We ran r2SCAN+rVV10 on ZnPSe3 (2L) and found that its k_n is 47.5 GPa/nm, its tangential interface stiffness (K_t) is 9.3 GPa/nm and its gap between the layers' outermost nuclei is 2.625 Å. When LuCl(OH)2 (2L) is calculated with r2SCAN+rVV10 (remark: this method failed a lab check: normal stiffness), the k_n is 166 GPa/nm. When bilayer RhBr3 is calculated with r2SCAN+rVV10 (remark: this method failed a lab check: normal stiffness), the k_n is 48.8 GPa/nm. We ran r2SCAN+rVV10 on the TiCl3 bilayer (space group No. 151) (remark: this method failed a lab check: normal stiffness) and found that its k_n is 46.6 GPa/nm.